Calculated properties

Task: estimate the HISS result for tetragonal Ti2As (#139).
Answer: theoretical electronic band gap 0.00 eV

Task: estimate the r2SCAN+D3(BJ) result for rhombohedral BiSb3Se2Te4 (#160) (remark: doubtful: the gap is so narrow that the bands may be inverted).
Answer: electron band mass 0.10 mₑ

Task: estimate the DFT-r2SCAN result for triclinic SnZrI4Cl2 (#2).
Answer: theoretical electronic band gap 1.36 eV

Q: What does r2SCAN+rVV10 give for amorphous (ZnO)0.491(SnO2)0.282(Al2O3)0.129(In2O3)0.098 (remark: a learned potential made the glass)?
A: The density (d) is 5.695 g cm⁻³, the Young modulus is 117.465 GPa, the average coordination number of the cations is 5.004, the average nearest-neighbor bond length is 2.012 angstrom and the per-atom formation energy is -2.012 eV/atom.